First-principles data

L11 CuPt (R3̄m, no. 166) / r2SCAN / superconducting temperature at other mu star (0.10) 0.00 K / superconducting temperature at other mu star (0.16) 0.00 K